[a thermal average over PBEsol's bands (fitted to HSE06's, with spin-orbit coupling)] cubic boron arsenide, carriers: holes: holes' conductivity mass on HSE06's bands = 0.343 mₑ
[a thermal average over PBEsol's bands (fitted to HSE06's, with spin-orbit coupling)] PtGeTe (P2_13), carriers: holes: holes' conductivity mass on HSE06's bands = 0.226 mₑ
[a thermal average over PBEsol's bands (fitted to HSE06's, with spin-orbit coupling)] ordered BeSe0.5S0.5 (P-4m2): holes' conductivity mass on HSE06's bands = 0.620 mₑ